Computed values

tetragonal Al4Zn3AuBa2 (#115) by DFT (r2SCAN) → imaginary part of the dielectric constant due to interband transitions at 3 eV 12, imaginary part of the dielectric constant due to interband transitions at 5 eV 5.3
Ta2V4InSn (P4/mmm), (113) surface by DFT (r2SCAN) → electron work function 4.33 eV
trigonal Cd2KCs3F9 (#164) by hybrid DFT (HSE06) → calculated energy band gap 0.00 eV
SrYNiO4 (I4mm) by r2SCAN+U → local magnetic moment on Ni 1.14 Bohr magnetons